Calculated properties

compound	space group	functional	unscreened plasma energy of free electrons [eV]	least unscreened plasma energy over polarisations [eV]	lowest plasmon [eV]	plasmonic quality −ε1/ε2 at 633 nm	sunlight absorbed by an opaque piece [%]	daylight through a 10 nm film [%]
BaGa₂Sn₄	Cmmm	DFT (r2SCAN)	6.07	3.74	11.97	0.68	26	21